- MnAu<sub>6</sub>Ga<sub>2</sub> [C2/c]: DFT-r2SCAN magnetic moment 0.50 μB per atom